Computed values

PbCd4Se5 (lead cadmium selenide) [I-4] was studied in LDA, where its unit cell volume equals 592.0 Å³ and its number of formula units Z equals 2.
PbCdS2 (lead cadmium sulfide) [P3m1] was studied in PBE, where its unit cell volume (4 atoms) equals 122.8 Å³ and its volume per atom equals 30.71 Å³.
Within PBE+D3(BJ), In2NP [P-6m2] is found to have a unit cell volume of 97.28 Å³ and a number of atoms in the cell of 4.
Within PBE, LuAP [I4/mcm] is found to have a unit cell volume (Z = 4) of 198.1 Å³ and a volume per atom of 9.906 Å³.
Within SevenNet-0 (machine-learned potential), CrRh [Pmma] is found to have a unit cell volume of 52.43 Å³ and a number of atoms in the cell of 4.
Within HSE06, SrMg2Au2Si2 (strontium magnesium gold silicide) [R-3m] is found to have a unit cell volume (hexagonal axes) of 434.0 Å³ and a number of formula units Z of 3.
Within PET-OMat-S (machine-learned potential), the Hf-Zr-V compound Hf2ZrV [Imm2] is found to have a unit cell volume of 164.5 Å³ and a number of formula units Z of 2.
the Ti-Fe-Co compound TiFe5Co6 [P2/m] was studied in MACE-MPA-0 (machine-learned potential), where its unit cell volume equals 143.3 Å³ and its number of formula units Z equals 1.
HgAlO2 (mercury aluminum oxide) [R-3m] was studied in SevenNet-l3i5 (machine-learned potential), where its unit cell volume (hexagonal axes, 12 atoms) equals 142.3 Å³.
Ca4GdO(BO3)3 [Cm] was studied in B3LYP, where its unit cell volume (36 atoms) equals 462.6 Å³ and its volume per atom equals 12.85 Å³.
Within r²SCAN+rVV10, CsLa2Br4Cl [I4/mcm] is found to have a unit cell volume of 1029 Å³ and a number of formula units Z of 4.
Mn2HgS2Te [Imm2] was studied in PBEsol (remark: not the ground state), where its unit cell volume equals 299.2 Å³, its number of atoms in the cell equals 12 and its volume per atom equals 24.93 Å³.
Li4Al8Nb3VN16 [P21] was studied in r2SCAN, where its unit cell volume equals 717.4 Å³ and its number of formula units Z equals 2.
Sc4SiGeS2 [Cmmm] was studied in PBEsol, where its unit cell volume equals 296.9 Å³ and its number of formula units Z equals 2.
hcp rhodium metal was studied in r2SCAN, where its unit cell volume equals 27.62 Å³ and its number of atoms in the cell equals 2.
In3S2 (indium sulfide) [C2/m] was studied in HSE06, where its unit cell volume (Z = 2) equals 249.1 Å³.
LaLuNb2O8 [Cm] was studied in r²SCAN+rVV10, where its unit cell volume equals 316.2 Å³ and its number of atoms in the cell equals 24.
the La-Au compound LaAu [Pm-3m] was studied in PBEsol, where its unit cell volume (2 atoms) equals 51.18 Å³.
the Sr-Pd compound SrPd [Cmcm] was studied in PET-OMAD-S (machine-learned potential), where its unit cell volume (Z = 4) equals 209.5 Å³ and its volume per atom equals 26.19 Å³.
Within PBEsol, InAuO2 (indium gold oxide) [P6_3/mmc] is found to have a unit cell volume (Z = 2) of 117.1 Å³.
Within BLYP, Ni2PAs [P-6m2] is found to have a unit cell volume (4 atoms) of 58.24 Å³.
ZrNi3H4 (zirconium nickel hydride) [Pmn2_1] was studied in r2SCAN, where its unit cell volume equals 128.3 Å³ and its number of formula units Z equals 2.
Within r²SCAN+rVV10, KTlTe (potassium thallium telluride) [Pnma] is found to have a unit cell volume of 442.3 Å³ and a number of atoms in the cell of 12.
La3CSe2 [C2/c] was studied in r²SCAN+rVV10, where its unit cell volume equals 623.5 Å³ and its number of atoms in the cell equals 24.
Within PBEsol, Sc6IrTe2 (scandium iridium telluride) [P-62m] is found to have a unit cell volume (9 atoms) of 192.1 Å³.
Within r2SCAN, PaGe2 [Cmcm] is found to have a unit cell volume (Z = 4) of 255.8 Å³.
BaRhAl4Si2 (barium rhodium aluminum silicide) [P4/mmm] was studied in PET-OMat-S (machine-learned potential), where its unit cell volume equals 155.8 Å³ and its number of atoms in the cell equals 8.
Within PBE, sodium metaborate [R-3c] is found to have a unit cell volume (hexagonal axes) of 820.1 Å³ and a number of formula units Z of 18.
Cd2Zn2S3Se [P3m1] was studied in PBE, where its unit cell volume (8 atoms) equals 190.8 Å³ and its volume per atom equals 23.85 Å³.
Within HSE06, SrCd4O5 (strontium cadmium oxide) [I4/m] is found to have a unit cell volume of 275.0 Å³ and a number of formula units Z of 2.
Within rVV10, Si [P21/m] is found to have a unit cell volume of 212.8 Å³ and a number of atoms in the cell of 10.
Within r²SCAN+rVV10, Ba6Hf3S13 [P2] is found to have a unit cell volume (Z = 3) of 1791 Å³.